Simulation summary

compound & space group & case & functional & remark & result \\
\hline
double perovskite Nd2CoMnO6 & - & - & r²SCAN+U & 4f moments left out & largest atomic moment 2.76 μB; magnetisation 0.60 T; lead of parallel spins over the best other order 22 meV per magnetic atom \\
Cu2Si2O5 & #5 & - & r²SCAN+U+rVV10 & - & volume 13.9 Å³/atom \\
Ta1.5Nb0.5GaC & P63/mmc & random alloy & r2SCAN meta-GGA & - & mean nearest neighbour distances (Ta–C) 2.17 Å; mean nearest neighbour distances (Nb–C) 2.19 Å \\
(0001) MgBeSi2C3 surface & #194 & - & r2SCAN meta-GGA & may be polar & surface energy 2.83 J/m2 \\
half-Heusler titanium cobalt antimonide & - & at T = 600 K & r2SCAN meta-GGA & - & frequency below which heat is carried in 100 nm grains (50%) 102 cm-1; frequency below which heat is carried in 100 nm grains (90%) 222 cm-1 \\
Zn3BeS4 & #160 & - & Boltzmann equation in r²SCAN & - & share of the lattice thermal conductivity that is tunnelling between modes at 300 K by the Boltzmann equation in r2SCAN 1.83 %; ratio of the best direction's lattice thermal conductivity to the worst's at 300 K by the Boltzmann equation in r2SCAN 1.15; lattice thermal conductivity in its worst direction at 300 K by the Boltzmann equation in r2SCAN 16.76 W/(m K); mean width of the phonons, as a share of their frequency, at 300 K by the Boltzmann equation in r2SCAN 1.16 %; mean lattice thermal conductivity at 300 K by the Boltzmann equation in r2SCAN 18.39 W/(m K); mean lattice thermal conductivity in r2SCAN at 300 K in grains of 20 nm 3.92 W/(m K) \\
MgAg4Ga4 & C2/m & - & r2SCAN meta-GGA & - & elastic constant (C55) 17.1 GPa; elastic constant (C66) 16.7 GPa; elastic constant (C25) 9.0 GPa; elastic constant (C35) -5.9 GPa; elastic constant (C46) 5.0 GPa \\
La2RhAuC & #123 & - & r2SCAN meta-GGA & - & unscreened plasma energy of free electrons 4.25 eV; least unscreened plasma energy over polarisations 4.07 eV; lowest plasmon 7.90 eV; sunlight absorbed by an opaque piece 46 %; daylight through a 10 nm film 31 %; width of hyperbolic range 0.00 eV \\
ordered Mg0.5Zn0.5Pd2 & #12 & - & r2SCAN meta-GGA & - & unscreened plasma energy of free electrons 6.46 eV; least unscreened plasma energy over polarisations 6.09 eV; plasmonic quality −ε1/ε2 at 633 nm 0.51; sunlight absorbed by an opaque piece 35 %; daylight through a 10 nm film 33 %; width of hyperbolic range 0.00 eV \\
Rb3Li2F6 & #69 & - & HSE06 hybrid DFT & - & sizes of the largest moments within atomic spheres (F) 0.24 μB \\
LiGdO2 & #62 & - & r²SCAN shifted to the HSE06 gap & - & refractive index at long wavelengths 1.88; electronic permittivity 3.53; refractive index at 589 nm 1.91; birefringence at long wavelengths 0.072; birefringence at 589 nm 0.078; Abbe number 43 \\
WRu2Pt4 & #12 & - & r2SCAN meta-GGA & - & plasma frequency 4.80 eV; rms Fermi velocity 3.68 ×10⁵ m/s; resistivity times mean free path 8.70 ×10⁻¹⁶ Ω m²; lowest plasma frequency 4.39 eV; highest plasma frequency 5.18 eV; resistivity times mean free path along best axis 7.50 ×10⁻¹⁶ Ω m² \\